Simulation summary

formula  symmetry  system  method  remark  result
KYCu<sub>2</sub>O<sub>4</sub>  P4/mmm  -  r²SCAN shifted to the HSE06 gap  -  computed onset–gap separation (E<sub>onset</sub> − E<sub>gap</sub>) 0.87 eV; E<sub>onset</sub> (direct absorption, α = 10/μm) 3.32 eV; direct optical absorption coefficient α at λ = 589 nm 0.00 per μm; maximum theoretical PV efficiency for a 0.5-micrometer-thick absorber (direct absorption only) 1.7 %
NaSrCrH6  F-43m  -  DFT (r2SCAN)  -  MFA critical temperature T<sub>c</sub> 8.7 K; Curie-Weiss temperature θ<sub>CW</sub> -26 K; bandwidth of spin-wave excitations 3.0 meV; maximum magnon velocity 1.7 km s⁻¹; velocity of the slowest spin waves 0.08 km s⁻¹
trigonal MgBr<sub>2</sub> (0001) grown on 4H-CdBr<sub>2</sub> (0001) [4H polytype]  -  -  r²SCAN+rVV10  -  ideal work of separation (W<sub>sep</sub>) 0.196 J m-2; shortest distance across the interface 3.94 Å; interface dipole -0.0494 eV
BaLaAuTeSe<sub>2</sub>  Cmcm  -  r²SCAN+rVV10  has imaginary modes  phonon ω<sub>min</sub> (imaginary modes negative) -23 1/cm; high-frequency edge of the phonon DOS 181 1/cm; highest zone-center longitudinal optical phonon frequency 181 1/cm
InSbS<sub>2</sub>  R3m  biaxial ε<sub>∥</sub> = -0.75%, (0001) plane  r²SCAN+rVV10  -  electron effective mass 0.29 m0
RhTaO4  I41md  -  DFT (r2SCAN)  -  mean Bader effective charge Q<sub>B</sub> of Rh 1.47 e; mean Bader effective charge Q<sub>B</sub> of Ta 3.02 e; mean Bader effective charge Q<sub>B</sub> of O -1.12 e
MgIn<sub>3</sub>Sn<sub>4</sub>  P4/mmm  -  DFT (r2SCAN)  -  bare conduction-electron plasma energy E<sub>p</sub> 8.12 eV; minimum unscreened plasma energy over polarizations 6.32 eV; lowest volume plasmon energy E<sub>p</sub> 12.19 eV; −Re(ε)/Im(ε) at a wavelength of 633 nm 1.6; solar absorptivity of the opaque material 13 %; visible transmittance T<sub>vis</sub> at a film thickness of 10 nm 12 %
La<sub>2</sub>MgPt<sub>2</sub>Zn<sub>3</sub>  Cm  -  DFT (r2SCAN)  -  ω<sub>p</sub> 3.39 eV; rms band velocity at the Fermi level 4.60 ×10⁵ m/s; ρλ 21.1 ×10⁻¹⁶ Ω m²; minimum plasma frequency 2.44 eV; ω<sub>p</sub>,max 4.35 eV; electrical resistivity times electron mean free path (ρ·λ) for transport along the best axis 13.8 ×10⁻¹⁶ Ω m²
Li<sub>3</sub>PuCl<sub>7</sub>  Cm  -  r²SCAN+rVV10  -  N<sub>V</sub> (300 K) 4.2e+19 cm^-3; valence-band separation E<sub>v1</sub> − E<sub>v2</sub> within the VBM spin channel 0.20 eV; absolute energy difference between the majority- and minority-spin VBMs 0.38 eV
BiCu2O4  Fddd  -  DFT (r2SCAN)  has imaginary modes; may be too low, without LO-TO splitting  high-frequency edge of the phonon DOS 610 1/cm
Li<sub>2</sub>FeGeSe<sub>4</sub>  Pmn2<sub>1</sub>  -  DFT (PBEsol)  -  magnetic moment 0.50 μB per atom
Zn7Mo6O24  P-1  -  r²SCAN+U  -  mean Bader effective charge Q<sub>B</sub> of Zn 1.44 e; mean Bader effective charge Q<sub>B</sub> of Mo 2.70 e; mean Bader effective charge Q<sub>B</sub> of O -1.09 e
cubic InSb (110) on a tetragonal AgAuF<sub>4</sub> (110) substrate  -  -  r²SCAN+rVV10 with HSE06 band edges  -  VBO (InSb relative to AgAuF<sub>4</sub>) 1.39 eV; CBO (InSb relative to AgAuF<sub>4</sub>) -0.82 eV
PuPd<sub>8</sub>  I4/mmm  -  DFT (r2SCAN)  -  density 12.63 g/cm^3; decomposition energy (negative if stable) -30 meV atom⁻¹; E<sub>coh</sub> 4.38 eV per atom; DOS at the Fermi level 0.64 per eV per atom
Mn<sub>5</sub>O<sub>8</sub>  C2/m  -  r²SCAN+U  -  average phonon frequency of the Mn atoms 285 1/cm; average phonon frequency of the O atoms 471 1/cm
CdSnSbP  Cc  V<sub>Cd</sub> center, at the defect's most favorable μ limit  r²SCAN+rVV10 with HSE06 band edges  further charges may be stable  defect formation energy with E<sub>F</sub> halfway between the VBM and CBM 1.70 eV